formula & space group & case & method & remark & result \\
\hline
orthorhombic CaHfO3 & Pnma & at 300 K & r2SCAN & - & third-order anharmonic force in classically sampled thermal configurations as a percent of the harmonic force 14; four-phonon share of heat-carrying phonon scattering in per cent 11; percent of lattice heat conduction due to interband phonon tunneling 10 \\
Ru5FeNb4 & C2/m & - & r2SCAN & - & Bader volume averaged over Nb sites 12.9 Å³; Bader volume averaged over Fe sites 13.1 Å³; Bader volume averaged over Ru sites 17.5 Å³ \\
FrSbTeO6 & Imma & - & r2SCAN & - & volume 15.0 Å³/atom \\
amorphous Ge55Si45 oxide & - & - & r2SCAN & a learned potential made the glass & dielectric constant κ (static) 4.645 \\
Ag2RuSc3 & P4/mmm & -1% uniaxial strain parallel to [001] & r2SCAN & without LO-TO splitting & top zone-centre optical mode 294 cm⁻¹ \\
Mn5CoS8 & F-43m & - & r2SCAN & - & Bader volume averaged over Co sites 13.1 Å³; Bader volume averaged over Mn sites 10.6 Å³; Bader volume averaged over S sites 23.3 Å³ \\
Cu2TlCs2Cl6 & C2/m & - & r2SCAN+rVV10 & - & enthalpy of formation -1.39 eV atom⁻¹ \\
apatite-type strontium fluorovanadate & - & - & r2SCAN & - & electron DOS effective mass 20 m0; effective density of states for electrons at T = 300 K 2.2e+21 cm^-3; ΔE to next CB 0.00 eV; mh* 34 m0; mh* (DOS) 18 m0; effective valence band density of states (300 K) 2e+21 cm^-3 \\
Pca21 ZrO2(210) on Cmc21 Si2N2O(100), fit 3 & - & - & r2SCAN+rVV10 & - & closest atomic contact across the interface 1.68 Å \\
Cs2LaPuSe4 & P2/m & - & r2SCAN+rVV10 & - & me* 8.40 m0 \\
Fe2MoP12 & Pbcn & phosphorus vacancy, defect on 8d at 0.17, 0.02, 0.8, under the growth conditions where it forms most easily & r2SCAN with HSE06 band edges & - & midgap formation energy 2.78 eV \\
C20H14O10Zn & P-1 & - & r2SCAN+rVV10 & - & shear modulus G 10.4 GPa; E 27.0 GPa; transverse contraction ratio 0.30; volumetric mass density 1.93 g/cc; bulk modulus −V(∂P/∂V) 19.4 GPa; universal elastic anisotropy (AU) 5.4 \\
HfBa2F8 & Pnma & - & r2SCAN & - & enthalpy of formation -4.23 eV atom⁻¹ \\
Fm-3m CaSe (100) on a P63mc CdS (10-10) substrate & - & - & r2SCAN+rVV10 & - & work of separation 0.498 J/m2; closest atomic contact across the interface 2.81 Å; interface dipole Δ -1.42 eV \\
SiAsS & P-1 & - & r2SCAN+D3(BJ) & - & lowest optical phonon frequency at Γ (imaginary shown as negative) 115.7 cm⁻¹ \\
C15H6BrNO3 & P-1 & - & r2SCAN+rVV10 & - & me* 3.10 m0 \\